Crystal; Symmetry; Case; Method; Remark; Result
higher manganese silicide Mn4Si7; -; -; r2SCAN meta-GGA; -; nearest neighbours (Mn–Si) 2.27 Å
TbB2; P6/mmm; -; r2SCAN meta-GGA; -; "plasma frequency 5.31 eV; rms Fermi velocity 6.64 ×10⁵ m/s; resistivity times mean free path 11.7 ×10⁻¹⁶ Ω m²; lowest plasma frequency 4.81 eV; highest plasma frequency 5.55 eV; resistivity times mean free path along best axis 10.6 ×10⁻¹⁶ Ω m²"
a-AlTaSiOx (Al:Ta:Si = 70:24:6); -; -; r2SCAN meta-GGA; a learned potential made the glass; calculated gap with tail states 3.906 eV
V2I3Br; C2/m, monoclinic; -; r2SCAN+U+rVV10; -; "Neel temperature 20 K; mean field temperature 50 K; Curie Weiss temperature -33 K; magnon bandwidth 12 meV; fastest magnon speed 3.1 km/s"
ScZrAu2Ga2; P-6m2, hexagonal; -; r2SCAN meta-GGA; -; "permittivity at 633 nm (ε1) 4.5; permittivity at 633 nm (ε2) 20"
Tl2CdMnF6; Fm-3m, cubic; -; r2SCAN + SOC; -; "magnetic anisotropy constant -0.035 MJ/m³; magnetic anisotropy energy -0.036 meV per magnetic atom"
NbWSe4; P-6m2, hexagonal; -; r2SCAN+rVV10; -; "mean Bader charge (Nb) 1.49 e; mean Bader charge (W) 1.20 e; mean Bader charge (Se) -0.67 e"
Cu2S(101) [P4_32_12]/Ge(100) [Fd-3m] heterojunction; -; -; r2SCAN+rVV10 with HSE06 band edges; -; "valence offset (film less substrate) -0.762 eV; conduction offset (film less substrate) -0.116 eV"
NH4FeBP2O8(OH); P21/c; -; r2SCAN+U; -; mean spins with what they induce (Fe) 5 μB
B19 WIr; Pmma; -; r2SCAN meta-GGA; -; "percent change of axes for 1 percent of volume (a) 0.31; percent change of axes for 1 percent of volume (b) 0.34; percent change of axes for 1 percent of volume (c) 0.36"
AlS; Pnnm, orthorhombic; -; PET-MAD-S 1.6 (machine-learned potential); -; formation energy -0.99 eV/atom
CuAg3Cd2Ge2S2Te6; P1, triclinic; at a pressure of 8 GPa; PET-MAD-S 1.6 (machine-learned potential); -; volume 23.3 Å³/atom
Y2Ta2Rh3; R-3m, rhombohedral; -; MACE-MPA-0 (machine-learned potential); -; formation energy -0.44 eV/atom
CdMnV2O7; C2, monoclinic; -; r2SCAN+U; -; "electron mass (at 2° from [10−1]) 2.0 m_e; electron mass (at 21° from [101]) 3.6 m_e; electron mass (along b) 7.1 m_e"
CsMn3WSi8O24; P2, monoclinic; -; r2SCAN meta-GGA; -; "density 3.51 g/cm³; energy above competing phases 47 meV/atom; cohesive energy 6.04 eV/atom"
α-Sr3(PO4)2; -; -; r2SCAN meta-GGA; -; "strongest infrared line 1005 cm-1; strongest infrared line's intensity 3342 km/mol; total infrared intensity 7939 km/mol; highest polar longitudinal frequency 1154 cm-1"
Li4Al3Ge3O12Cl; P-43n; -; r2SCAN meta-GGA; -; "mean phonon frequency (Li) 341 cm-1; mean phonon frequency (Al) 487 cm-1; mean phonon frequency (Ge) 303 cm-1; mean phonon frequency (O) 498 cm-1; mean phonon frequency (Cl) 109 cm-1"
Ti6GeBi2; P-62m, hexagonal; -; r2SCAN meta-GGA; -; "states at the Fermi level per eV per atom of its element (Ti 3d) 0.81; states at the Fermi level per eV per atom of its element (Ge 4s) 0.003; states at the Fermi level per eV per atom of its element (Ge 4p) 0.062; states at the Fermi level per eV per atom of its element (Bi 6s) 0.003; states at the Fermi level per eV per atom of its element (Bi 6p) 0.039"
Li4FeSbTe2O12; P1, triclinic; -; r2SCAN+U; -; "electron mass (at 16° from [011]) 0.56 m_e; electron mass (at 12° from [01−1]) 0.78 m_e; electron mass (at 12° from the normal to the bc plane) 0.86 m_e"
La3AlO6; Cmc21; interstitial Al; r2SCAN with HSE06 band edges; further charges may be stable; "zero phonon line (hole capture at charge +1) 4.13 eV; relaxation energy (hole capture at charge +1) 1.24 eV; mean phonon energy (hole capture at charge +1) 63 meV; classical barrier to nonradiative capture (hole capture at charge +1) 1.69 eV; emission peak if radiative (hole capture at charge +1) 2.89 eV; emission width at 300 K (hole capture at charge +1) 0.72 eV"
K3InBr4; I4/mmm; -; r2SCAN+rVV10; -; volume 35.0 Å³/atom
ScHf2Ir9; P4/mmm, tetragonal; -; r2SCAN meta-GGA; -; states at the Fermi level 0.91 per eV per atom
AgAl4; R-3m; -3.6% uniaxial strain along [1-100], other dimensions held; EAM (force field); -; "energy relative to the unstrained cell 10.72 meV/atom; uniaxial stress, positive in tension -6.114 GPa"
SrTiGeO5; P2_1/c, monoclinic; 600 K; r2SCAN meta-GGA; -; "median free path (heat carriers) 4.7 nm; median speed (heat carriers) 2.9 km/s; median lifetime (heat carriers) 1.7 ps"
Mn2TiSn; Fm-3m; -; r2SCAN meta-GGA; -; calculated band gap 0.00 eV
HoCuP2; P4/nmm, tetragonal; -; r2SCAN meta-GGA; -; formation energy -1.00 eV/atom
Ba3AgBi4O12; Im-3, cubic; -; r2SCAN meta-GGA; -; calculated band gap 0.00 eV
FeNi14Si; P4/mmm; -; r2SCAN meta-GGA; -; "nearest neighbours (Ni–Ni) 2.45 Å; nearest neighbours (Ni–Si) 2.45 Å; nearest neighbours (Fe–Ni) 2.47 Å"
TaZrMoS6; P3m1, trigonal; -; rVV10; -; lowest optical phonon at the zone centre (negative if imaginary) 18.84 cm⁻¹
Ba2LaTaO6; R-3, rhombohedral; -; GW (G₀W₀@r2SCAN); -; calculated band gap 5.61 eV
MgCu2SiSe4; Pmn2_1, orthorhombic; -; DD-r2SCANH; -; calculated smallest direct gap 2.328 eV
La2O3(0001) [P-3m1]/Li2Te(111) [Fm-3m] heterojunction; -; -; r2SCAN+rVV10 with HSE06 band edges; -; "valence offset (film less substrate) -1.82 eV; conduction offset (film less substrate) 0.537 eV"